{"compound": "rocksalt vanadium carbide", "space_group": "No. 225", "method": "WC", "density of states within about 0.2 eV of the Fermi level [states/eV per atom]": 0.554, "mean Fermi velocity [10⁵ m/s]": 4.744}
{"compound": "PdAuCa2", "space_group": "No. 123", "method": "WC", "density of states within about 0.2 eV of the Fermi level [states/eV per atom]": 0.447, "mean Fermi velocity [10⁵ m/s]": 6.700}